First-principles data

Crystal & Space group & Theory & Remark & Result \\
\hline
stibioclaudetite (SbAsO₃) & - & r2SCAN+rVV10 & - & energy above the ground-state hull 0.0 meV/atom; atomisation energy per atom 4.27 eV per atom; ρ 5.12 g/cc; formation energy with SOC -1.383 eV per atom \\
cesium zinc uranium chloride (CsZn₂UCl₈) & R3̄ & r2SCAN+U & - & energy above the ground-state hull 40 meV/atom; ρ 3.69 g/cc \\
KCsGeSe₂S & C2/m & r2SCAN+rVV10 & - & energy above the ground-state hull 5 meV/atom; atomisation energy per atom 3.44 eV per atom; ρ 3.67 g/cc \\
C15H18FeLiN & P-1 & r2SCAN+rVV10 & - & energy above the ground-state hull 184 meV/atom; atomisation energy per atom 4.73 eV per atom; ρ 1.54 g/cc \\
Sr2CuTaO6 & Fm-3m & r2SCAN & - & energy above the ground-state hull 29 meV/atom; atomisation energy per atom 5.88 eV per atom; ρ 7.02 g/cc; formation energy with SOC -2.635 eV per atom \\
Ho₂NBr₃ & C2/m & r2SCAN+rVV10 & 4f levels left out & energy above the ground-state hull 6 meV/atom; ρ 6.48 g/cc \\
magnesium iron oxide (MgFe₁₁O₁₈) & P1 & r2SCAN+U & - & energy above the ground-state hull 27 meV/atom; ρ 5.07 g/cc \\
thallium lead dysprosium bromide (TlPbDyBr₆) & P3̄1c & r2SCAN+rVV10 & 4f levels left out & energy above the ground-state hull 30 meV/atom; ρ 5.27 g/cc; formation energy with SOC -1.447 eV per atom \\